First-principles data

At the r2SCAN meta-GGA level, amorphous Mo76Fe15N9 (remark: a learned potential made the glass) shows a density of 9.456 g/cm³, a mean coordination of 12.287, a mean bond length of 2.783 Å and a formation energy of 0.210 eV/atom.